Computed values

| crystal | symmetry | method | unit-cell volume (Z = 2) [Å³] |
|---|---|---|---|
| Co3In2B2 | Cmmm | PET-OMat-S (machine-learned potential) | 166.0 |